First-principles data

Formula; Symmetry; Method; Result; expt.
Ba2NiPt4Sn3; P-4m2; r²SCAN; "E_above_hull 106 meV/atom; cohesion energy 4.80 eV/atom; DOS at EF 0.54 per eV per atom; bare linear specific-heat coefficient γb 12.7 mJ/(mol K²); mass per unit volume 10.5 g/cm^3; energy of formation including the spin-orbit interaction -0.645 eV/atom"; -
Ti6GaSb; Amm2; r²SCAN; "E_above_hull 14 meV/atom; cohesion energy 4.57 eV/atom; DOS at EF 0.67 per eV per atom; bare linear specific-heat coefficient γb 12.64 mJ/(mol K²); mass per unit volume 5.82 g/cm^3; energy of formation including the spin-orbit interaction -0.380 eV/atom"; -
Ti3AlCN MAX phase; P-3m1; r²SCAN; "E_above_hull 19 meV/atom; cohesion energy 6.20 eV/atom; DOS at EF 0.44 per eV per atom; bare linear specific-heat coefficient γb 6.18 mJ/(mol K²); mass per unit volume 4.43 g/cm^3"; Ti3AlCN (hexagonal, P63/mmc): density 4.5 g/cm³ (polycrystal, experimental density)
Co3MnN4; I-42m; r²SCAN; "E_above_hull 106 meV/atom; cohesion energy 4.62 eV/atom; DOS at EF 0.31 per eV per atom; bare linear specific-heat coefficient γb 5.76 mJ/(mol K²); mass per unit volume 6.03 g/cm^3"; -
La4ZnSe2S; P2/m; r2SCAN+rVV10; "E_above_hull 53 meV/atom; cohesion energy 5.17 eV/atom; DOS at EF 0.48 per eV per atom; bare linear specific-heat coefficient γb 9.12 mJ/(mol K²); mass per unit volume 6.03 g/cm^3"; -
Ca3La2YTe6; C2/m; r2SCAN+rVV10; "E_above_hull 41 meV/atom; cohesion energy 4.67 eV/atom; DOS at EF 0.43 per eV per atom; bare linear specific-heat coefficient γb 12.2 mJ/(mol K²); mass per unit volume 5.44 g/cm^3; energy of formation including the spin-orbit interaction -1.792 eV/atom"; -
BaSr2In6; P6/mmm; r²SCAN; "E_above_hull 77 meV/atom; cohesion energy 2.78 eV/atom; DOS at EF 0.56 per eV per atom; bare linear specific-heat coefficient γb 11.88 mJ/(mol K²); mass per unit volume 5.48 g/cm^3"; -
Th2AmAs3; Immm; r2SCAN+rVV10; "E_above_hull 0.0 meV/atom; cohesion energy 5.69 eV/atom; DOS at EF 0.39 per eV per atom; bare linear specific-heat coefficient γb 5.46 mJ/(mol K²); mass per unit volume 9.57 g/cm^3; energy of formation including the spin-orbit interaction -1.604 eV/atom"; -
RbKAgF4; Cmcm; r²SCAN; "E_above_hull 30 meV/atom; cohesion energy 3.42 eV/atom; DOS at EF 0.10 per eV per atom; bare linear specific-heat coefficient γb 1.68 mJ/(mol K²); mass per unit volume 3.98 g/cm^3"; -
CaYNi2As2; P-3m1; r²SCAN; "E_above_hull 5 meV/atom; cohesion energy 4.60 eV/atom; DOS at EF 0.28 per eV per atom; bare linear specific-heat coefficient γb 3.90 mJ/(mol K²); mass per unit volume 5.87 g/cm^3"; -
Ca2CuAl3; P63/mmc; r²SCAN; "E_above_hull 9 meV/atom; cohesion energy 3.47 eV/atom; DOS at EF 0.31 per eV per atom; bare linear specific-heat coefficient γb 4.32 mJ/(mol K²); mass per unit volume 3.12 g/cm^3"; -
La3AgGa; Cmcm; r²SCAN; "E_above_hull 45 meV/atom; cohesion energy 3.86 eV/atom; DOS at EF 0.88 per eV per atom; bare linear specific-heat coefficient γb 10.35 mJ/(mol K²); mass per unit volume 6.64 g/cm^3"; -
Y5SnS5; C2/m; r2SCAN+rVV10; "E_above_hull 81 meV/atom; cohesion energy 5.75 eV/atom; DOS at EF 0.19 per eV per atom; bare linear specific-heat coefficient γb 5.0 mJ/(mol K²); mass per unit volume 4.42 g/cm^3; energy of formation including the spin-orbit interaction -2.061 eV/atom"; -
ZrCr2CP; Cmcm; r²SCAN; "E_above_hull 43 meV/atom; cohesion energy 5.33 eV/atom; DOS at EF 0.41 per eV per atom; bare linear specific-heat coefficient γb 4.80 mJ/(mol K²); mass per unit volume 6.25 g/cm^3"; -
PdPtBi; C2/m; r²SCAN; "E_above_hull 43 meV/atom; cohesion energy 4.21 eV/atom; DOS at EF 0.45 per eV per atom; bare linear specific-heat coefficient γb 3.21 mJ/(mol K²); mass per unit volume 13.89 g/cm^3; energy of formation including the spin-orbit interaction -0.110 eV/atom"; -
Ni5CuZn4; P4/mmm; r²SCAN; "E_above_hull 20 meV/atom; cohesion energy 3.49 eV/atom; DOS at EF 0.44 per eV per atom; bare linear specific-heat coefficient γb 10.4 mJ/(mol K²); mass per unit volume 8.99 g/cm^3"; -
Ti2CrIr2PdAl2; P-4m2; r²SCAN; "E_above_hull 8 meV/atom; cohesion energy 5.63 eV/atom; DOS at EF 0.44 per eV per atom; bare linear specific-heat coefficient γb 8.32 mJ/(mol K²); mass per unit volume 10.13 g/cm^3; energy of formation including the spin-orbit interaction -0.826 eV/atom"; -
Ba2RhSn; R3m; r2SCAN+rVV10; "E_above_hull 111 meV/atom; cohesion energy 3.94 eV/atom; DOS at EF 0.92 per eV per atom; bare linear specific-heat coefficient γb 8.68 mJ/(mol K²); mass per unit volume 5.06 g/cm^3; energy of formation including the spin-orbit interaction -0.504 eV/atom"; -
Rh4Zn3In; R-3m; r²SCAN; "E_above_hull 6 meV/atom; cohesion energy 4.04 eV/atom; DOS at EF 0.39 per eV per atom; bare linear specific-heat coefficient γb 7.36 mJ/(mol K²); mass per unit volume 10.63 g/cm^3"; -
Hf3Ti7Ga3Sb3; P-62m; r²SCAN; "E_above_hull 45 meV/atom; cohesion energy 4.81 eV/atom; DOS at EF 0.52 per eV per atom; bare linear specific-heat coefficient γb 19.5 mJ/(mol K²); mass per unit volume 8.17 g/cm^3; energy of formation including the spin-orbit interaction -0.557 eV/atom"; -
TiTa2W5; I4/mmm; r²SCAN; "E_above_hull 54 meV/atom; cohesion energy 7.60 eV/atom; DOS at EF 0.84 per eV per atom; bare linear specific-heat coefficient γb 15.76 mJ/(mol K²); mass per unit volume 16.92 g/cm^3; energy of formation including the spin-orbit interaction -0.045 eV/atom"; -
CoRuP2; P21/m; r²SCAN; "E_above_hull 32 meV/atom; cohesion energy 5.00 eV/atom; DOS at EF 0.24 per eV per atom; bare linear specific-heat coefficient γb 2.28 mJ/(mol K²); mass per unit volume 7.35 g/cm^3"; -
Sr2Rh3IrGa4; P-4m2; r²SCAN; "E_above_hull 45 meV/atom; cohesion energy 4.54 eV/atom; DOS at EF 0.38 per eV per atom; bare linear specific-heat coefficient γb 9.0 mJ/(mol K²); mass per unit volume 8.34 g/cm^3; energy of formation including the spin-orbit interaction -0.692 eV/atom"; -
NiIr3; Pmmm; r²SCAN; "E_above_hull 25 meV/atom; cohesion energy 6.49 eV/atom; DOS at EF 0.89 per eV per atom; bare linear specific-heat coefficient γb 8.40 mJ/(mol K²); mass per unit volume 19.7 g/cm^3; energy of formation including the spin-orbit interaction 0.004 eV/atom"; -
La2Au3Ga4Al; P-4m2; r²SCAN; "E_above_hull 20 meV/atom; cohesion energy 4.06 eV/atom; DOS at EF 0.36 per eV per atom; bare linear specific-heat coefficient γb 8.5 mJ/(mol K²); mass per unit volume 9.46 g/cm^3; energy of formation including the spin-orbit interaction -0.772 eV/atom"; -
Ti2GeH; I4/mcm; r²SCAN; "E_above_hull 0.0 meV/atom; cohesion energy 4.59 eV/atom; DOS at EF 0.45 per eV per atom; bare linear specific-heat coefficient γb 4.24 mJ/(mol K²); mass per unit volume 5.63 g/cm^3"; -
SmNi2B2; C2/c; r²SCAN; "E_above_hull 0.0 meV/atom; DOS at EF 0.44 per eV per atom; bare linear specific-heat coefficient γb 5.20 mJ/(mol K²); mass per unit volume 7.76 g/cm^3"; -
SrZrAs2; P63/mmc; r2SCAN+rVV10; "E_above_hull 24 meV/atom; cohesion energy 4.88 eV/atom; DOS at EF 0.15 per eV per atom; bare linear specific-heat coefficient γb 1.48 mJ/(mol K²); mass per unit volume 5.53 g/cm^3"; -
Y6C3OS2; C2/m; r²SCAN; "E_above_hull 64 meV/atom; cohesion energy 6.31 eV/atom; DOS at EF 0.014 per eV per atom; bare linear specific-heat coefficient γb 0.4 mJ/(mol K²); mass per unit volume 5.02 g/cm^3"; -
Hf2Zr2C3O; R-3m; r²SCAN; "E_above_hull 34 meV/atom; cohesion energy 7.75 eV/atom; DOS at EF 0.30 per eV per atom; bare linear specific-heat coefficient γb 5.68 mJ/(mol K²); mass per unit volume 9.75 g/cm^3; energy of formation including the spin-orbit interaction -1.521 eV/atom"; -
Ca2Cu2In; Cmmm; r²SCAN; "E_above_hull 45 meV/atom; cohesion energy 3.14 eV/atom; DOS at EF 0.56 per eV per atom; bare linear specific-heat coefficient γb 6.55 mJ/(mol K²); mass per unit volume 4.75 g/cm^3"; -
YZn6Ga6; Immm; r²SCAN; "E_above_hull 91 meV/atom; cohesion energy 2.42 eV/atom; DOS at EF 0.26 per eV per atom; bare linear specific-heat coefficient γb 8.1 mJ/(mol K²); mass per unit volume 6.91 g/cm^3"; -